DFT results

With r2SCAN+rVV10 shifted to the HSE06 gap, we obtain for K₂ScSbTe₄ (#10) an energy at which direct absorption first reaches 10 per micrometre of 1.96 eV and a photovoltaic efficiency limit of a 0.5 μm film from direct optical transitions of 26.6 %.
Calculations on Cs₂NaCmF₆ (#225) with r2SCAN shifted to the HSE06 gap yield an energy at which direct absorption first reaches 10 per micrometre of 7.81 eV, an α at 589 nm (direct transitions only) of 0.00 per μm and a photovoltaic efficiency limit of a 0.5 μm film from direct optical transitions of 0.0 %.
Calculations on Rb₂PbMgF₆ (#225) with r2SCAN shifted to the HSE06 gap+SOC yield an energy at which direct absorption first reaches 10 per micrometre of 6.07 eV, an α at 589 nm (direct transitions only) of 0.00 per μm and a photovoltaic efficiency limit of a 0.5 μm film from direct optical transitions of 0.0 %.
With r2SCAN shifted to the HSE06 gap, we obtain for NaTl₂GaF₆ (#225) an energy at which direct absorption first reaches 10 per micrometre of 5.69 eV, an α at 589 nm (direct transitions only) of 0.00 per μm and a photovoltaic efficiency limit of a 0.5 μm film from direct optical transitions of 0.0 %.